We ran r²SCAN on monoclinic Ag2RhMg8 in C2/m and found that its unit cell volume is 426.1 Å³, its number of atoms in the cell is 22 and its volume per atom is 19.37 Å³.
When rhombohedral GeScSbTe4 in R3m is calculated with rev-vdW-DF2, the cell volume (hexagonal axes, 21 atoms) is 648.1 Å³.
We ran PBEsol on hexagonal Sn2Ga3CuCa3 in P-62m and found that its cell volume V is 198.8 Å³ and its number of formula units Z is 1.
We ran PBEsol+U+D4 on trigonal ordered Zn0.5Hg0.5Se in P3m1 and found that its conventional cell volume (8 atoms) is 200.6 Å³.
We ran LDA on rhombohedral SnIn2Pd2Mg in R3m and found that its unit cell volume (hexagonal axes, Z = 3) is 367.9 Å³.
When orthorhombic NbZrHf2O8 in Amm2 is calculated with PET-OMat-S (machine-learned potential), the unit-cell volume (Z = 2) is 269.1 Å³.
We ran PBEsol on tetragonal HgNa2I4 in P-42m and found that its unit cell volume (7 atoms) is 294.6 Å³.
When tetragonal ordered W0.875Mo0.125 in P-4m2 is calculated with r²SCAN, the unit cell volume is 129.3 Å³ and the number of atoms in the cell is 8.
We ran mBEEF on BaRaTe6 in P-4 and found that its unit cell volume is 305.3 Å³ and its number of atoms in the cell is 8.
We ran PBEsol on orthorhombic iron diantimonide (FeSb2) in Pnnm and found that its conventional cell volume (6 atoms) is 115.8 Å³ and its volume per atom is 19.29 Å³.
We ran PET-OMat-S (machine-learned potential) on rock-salt hafnium(IV) carbide in Fm-3m and found that its unit cell volume (8 atoms) is 100.2 Å³.
When trigonal ZnHgCdTe3 in P3m1 is calculated with PET-OMAD-S (machine-learned potential), the volume of the unit cell (Z = 1) is 193.5 Å³.
We ran HSE06 on Y3Co2Zn4 in P-6 and found that its unit cell volume is 166.4 Å³ and its number of atoms in the cell is 9.
We ran r²SCAN on hexagonal yttrium dicarbide (YC2) in P6/mmm and found that its volume of the conventional unit cell (3 atoms) is 32.81 Å³.
We ran HSE06 on chalcopyrite TlAgSe2 and found that its unit cell volume is 468.9 Å³ and its number of atoms in the cell is 16.
When CaEuMg4Cu4 in P-1 is calculated with HSE12s, the unit cell volume is 228.0 Å³ and the number of atoms in the cell is 10.